compound	symmetry	system	theory	result
In$_2$MnZr$_2$Se$_6$	#12	-	PBEsol+DMFT	largest paramagnetic-state d-shell local moment at long times 4.757 Bohr magnetons; largest instantaneous d-electron local moment 4.783 Bohr magnetons
RbFeCl3	Pm-3m	+0.75% uniaxial strain along [001]	PBEsol+DMFT	largest paramagnetic-state d-shell local moment at long times 3.836 Bohr magnetons; largest instantaneous d-electron local moment 3.857 Bohr magnetons
MnPtCu$_2$	#123	-	PBEsol+DMFT	largest paramagnetic-state d-shell local moment at long times 3.813 Bohr magnetons; largest instantaneous d-electron local moment 3.916 Bohr magnetons
alpha-FeSi$_2$	-	(110) slab, 5.7 Å film	PBEsol+DMFT	largest paramagnetic-state d-shell local moment at long times 0.384 Bohr magnetons; largest instantaneous d-electron local moment 1.683 Bohr magnetons; quasiparticle mass enhancement 1/Z 1.410
Zr$_3$Mo$_3$N$_4$	#155	-	PBEsol+DMFT	largest paramagnetic-state d-shell local moment at long times 0.106 Bohr magnetons; largest instantaneous d-electron local moment 1.732 Bohr magnetons; quasiparticle mass enhancement 1/Z 1.078
NbAlCo$_4$	#51	2 + 2 superlattice	PBEsol+DMFT	largest paramagnetic-state d-shell local moment at long times 0.469 Bohr magnetons; largest instantaneous d-electron local moment 1.748 Bohr magnetons; quasiparticle mass enhancement 1/Z 1.614
ordered Fe$_3$Al$_{0.5}$Ga$_{0.5}$Si$_2$	#191	-	PBEsol+DMFT	largest paramagnetic-state d-shell local moment at long times 1.058 Bohr magnetons; largest instantaneous d-electron local moment 1.926 Bohr magnetons; quasiparticle mass enhancement 1/Z 2.638
Co4Ni4N	I4/mmm	+2.4% uniaxial strain along [001]	PBEsol+DMFT	largest paramagnetic-state d-shell local moment at long times 0.765 Bohr magnetons; largest instantaneous d-electron local moment 1.599 Bohr magnetons; quasiparticle mass enhancement 1/Z 2.458